r2SCAN+rVV10 predicts that the calcium arsenide Ca5As4 in Cmce has a ratio of bulk to shear moduli (K/G) of 1.69, a longitudinal speed of sound of 5.01 km s⁻¹, a transverse speed of sound of 2.88 km s⁻¹, a mean acoustic wave velocity of 3.20 km s⁻¹, a characteristic Debye temperature Θ of 325 K and a κ_ph,min of 0.70 W m-1 K-1.
r2SCAN gives the calcium iron phosphide Ca3Fe4P4 in I-43m a ratio of bulk to shear moduli (K/G) of 1.39, a longitudinal speed of sound of 5.79 km s⁻¹, a transverse speed of sound of 3.51 km s⁻¹, a mean acoustic wave velocity of 3.88 km s⁻¹, a characteristic Debye temperature Θ of 453 K and a κ_ph,min of 1.1 W m-1 K-1.
r2SCAN+U gives VSrSi2O7 in Cmcm a ratio of bulk to shear moduli (K/G) of 1.89, a longitudinal speed of sound of 6.82 km s⁻¹, a transverse speed of sound of 3.80 km s⁻¹, a mean acoustic wave velocity of 4.23 km s⁻¹, a characteristic Debye temperature Θ of 544 K and a κ_ph,min of 1.5 W m-1 K-1.
r2SCAN gives the Y-Mg-Pt compound YMgPt in P-62m (remark: metallic, and in good metals electrons carry most of the heat) a ratio of bulk to shear moduli (K/G) of 3.47, a longitudinal speed of sound of 3.96 km s⁻¹, a transverse speed of sound of 1.81 km s⁻¹, a mean acoustic wave velocity of 2.04 km s⁻¹, a characteristic Debye temperature Θ of 219 K and a κ_ph,min of 0.55 W m-1 K-1.
r2SCAN gives the lanthanum cobalt copper germanide LaCoCuGe2 in I-4m2 (remark: metallic, and in good metals electrons carry most of the heat) a ratio of bulk to shear moduli (K/G) of 1.55, a longitudinal speed of sound of 5.03 km s⁻¹, a transverse speed of sound of 2.97 km s⁻¹, a mean acoustic wave velocity of 3.29 km s⁻¹, a characteristic Debye temperature Θ of 374 K and a κ_ph,min of 0.89 W m-1 K-1.
r2SCAN gives the Ba-Ca-Ga compound BaCaGa4 in Imm2 (remark: metallic, and in good metals electrons carry most of the heat) a ratio of bulk to shear moduli (K/G) of 1.33, a longitudinal speed of sound of 4.12 km s⁻¹, a transverse speed of sound of 2.52 km s⁻¹, a mean acoustic wave velocity of 2.78 km s⁻¹, a characteristic Debye temperature Θ of 289 K and a κ_ph,min of 0.62 W m-1 K-1.
r2SCAN predicts that the magnesium gold phosphide MgAuP in P3m1 (remark: metallic, and in good metals electrons carry most of the heat) has a ratio of bulk to shear moduli (K/G) of 3.91, a longitudinal speed of sound of 3.80 km s⁻¹, a transverse speed of sound of 1.66 km s⁻¹, a mean acoustic wave velocity of 1.87 km s⁻¹, a characteristic Debye temperature Θ of 205 K and a κ_ph,min of 0.54 W m-1 K-1.
r2SCAN gives KAuN12 in C2/c a ratio of bulk to shear moduli (K/G) of 2.93, a longitudinal speed of sound of 2.66 km s⁻¹, a transverse speed of sound of 1.29 km s⁻¹, a mean acoustic wave velocity of 1.45 km s⁻¹, a characteristic Debye temperature Θ of 173 K and a κ_ph,min of 0.47 W m-1 K-1.
r2SCAN predicts that Na6Mg2(CO3)4(SO4) in Fd-3 has a ratio of bulk to shear moduli (K/G) of 1.66, a longitudinal speed of sound of 6.61 km s⁻¹, a transverse speed of sound of 3.82 km s⁻¹, a mean acoustic wave velocity of 4.24 km s⁻¹, a characteristic Debye temperature Θ of 560 K and a κ_ph,min of 1.6 W m-1 K-1.
r2SCAN+rVV10 gives the cesium gold sulfide Cs4Au6S5 in P31m a ratio of bulk to shear moduli (K/G) of 2.45, a longitudinal speed of sound of 2.02 km s⁻¹, a transverse speed of sound of 1.04 km s⁻¹, a mean acoustic wave velocity of 1.16 km s⁻¹, a characteristic Debye temperature Θ of 110 K and a κ_ph,min of 0.23 W m-1 K-1.
r2SCAN predicts that Ge5TeSe4 in C2/m has a ratio of bulk to shear moduli (K/G) of 1.19, a longitudinal speed of sound of 4.39 km s⁻¹, a transverse speed of sound of 2.76 km s⁻¹, a mean acoustic wave velocity of 3.04 km s⁻¹, a characteristic Debye temperature Θ of 317 K and a κ_ph,min of 0.68 W m-1 K-1.
r2SCAN gives Na2Cd(SO4)2·4H2O in P21/c a ratio of bulk to shear moduli (K/G) of 1.95, a longitudinal speed of sound of 4.70 km s⁻¹, a transverse speed of sound of 2.59 km s⁻¹, a mean acoustic wave velocity of 2.89 km s⁻¹, a characteristic Debye temperature Θ of 395 K and a κ_ph,min of 1.2 W m-1 K-1.